Compound, Space group, Functional, Mean distance from the Cd site to its first shell of neighbours [Å]
SrCaPd2Cd4Si2, C2, r²SCAN, 2.744